Simulation summary

* 1T'-MoTe₂(001) deposited on bcc niobium(110): r2SCAN+rVV10 work per unit area to separate the interface into two free surfaces 1.80 J m⁻², minimum interfacial distance 2.71 Å, ΔΦ (MoTe₂ relative to Nb) 0.07 eV
* RbFeGaF6 [P312], +1.2% shear strain between [0001] and [1-100]: GGA-PBEsol net magnetic moment μ 0.44 μB per atom